r²SCAN+U predicts that CuMnTe4O10 (P42/nbc) has a magnetic moment of 0.00 μB/atom. r²SCAN+rVV10 gives NbSnPtTe6 (R3, #146) (biaxially strained by -1% in the (0001) plane) a mean atomic volume of 29.0 Å³ per atom. r2SCAN predicts that Ca3RhSi3 (Cmcm, #63) has an elastic stiffness constant C11 of 145 GPa, an elastic stiffness constant C12 of 43.1 GPa, an elastic stiffness constant C13 of 51.1 GPa, an elastic stiffness constant C22 of 127 GPa, an elastic stiffness constant C23 of 38.3 GPa and an elastic stiffness constant C33 of 130 GPa. r²SCAN+SOC predicts that p-type transport in LaBiO4 (P21/c, #14) (remark: The undoped crystal's own electrons and holes change the coefficient by 10 μV/K or more up to 10¹⁸ per cm³ at 900 K, and the second set's often at heavier doping and lower temperature too. Those values hang on the gap, and on giving electrons and holes the same relaxation time. r2SCAN usually makes a gap too narrow. HSE06 gives these bands a gap of 2.23 eV) has a thermopower at 300 K for a doping level of 1e+18 cm⁻³ of 671 uV/K, a thermopower at 300 K for a doping level of 1e+19 cm⁻³ of 473 uV/K, a thermopower at 300 K for a doping level of 1e+20 cm⁻³ of 277 uV/K and a thermopower at 300 K for a doping level of 1e+21 cm⁻³ of 102 uV/K.